Calculations on LaCuAuGe2 [I-4m2] with WC yield a conventional cell volume (10 atoms) of 191.9 Å³ and a volume per atom of 19.19 Å³. With r2SCANh, we obtain for DyAgSe2 [P212121] a unit-cell volume (Z = 4) of 396.2 Å³ and a volume per atom of 24.76 Å³. Calculations on TaO2H [P4/mmm] with SevenNet-0 (machine-learned potential) yield a unit cell volume (4 atoms) of 60.60 Å³. Calculations on Hf2W2C3 [C2/m] with PBEsol yield a unit cell volume (14 atoms) of 175.0 Å³.